{"compound": "intermetallic Mg3Gd", "space_group": "Fm-3m", "method": "DFT-PBEsol", "remark": "not the ground state", "net magnetic moment [μB/formula unit]": 7.21}
{"compound": "SrTa2O6", "space_group": "Pnma", "method": "DFT-r2SCAN", "net magnetic moment [μB/formula unit]": 0.00}
{"compound": "CuZn2O3", "space_group": "Imm2", "method": "DFT-r2SCAN", "magnetic moment [μB/formula unit]": 1.00}
{"compound": "Li2Mn5As4", "space_group": "I-42m", "method": "r2SCAN+rVV10", "magnetic moment [μB/formula unit]": 5.00}
{"compound": "UAlB4 (uranium aluminum boride)", "space_group": "Cmmm", "method": "DFT-r2SCAN", "magnetic moment [μB/formula unit]": 0.00}
{"compound": "Li2MgPdO3 (lithium magnesium palladium oxide)", "space_group": "Pmm2", "method": "DFT-r2SCAN", "total magnetic moment per formula unit [μB]": 0.00}
{"compound": "Bi2SnSb2Se4", "space_group": "P-3m1", "method": "optB86b-vdW", "total spin moment [μB/formula unit]": 0.00}
{"compound": "intermetallic TiNi2Hg3", "space_group": "Fd-3m", "method": "DFT-r2SCAN", "total spin moment per formula unit [μB]": 0.00}
{"compound": "Sc2SnO5 (scandium tin oxide)", "space_group": "C2/c", "method": "r2SCAN+rVV10", "magnetic moment [μB/formula unit]": 0.00}
{"compound": "La4GeSe3", "space_group": "I4/mmm", "method": "DFT-r2SCAN", "total spin moment per formula unit [μB]": 0.00}
{"compound": "V3WMn8Al2Si2", "space_group": "P4/mmm", "method": "DFT-PBEsol", "magnetic moment [μB/formula unit]": 4.75}
{"compound": "intermetallic Cr2Pd4Pt3", "space_group": "C2/m", "method": "DFT-r2SCAN", "magnetic moment per formula unit [μB]": 0.00}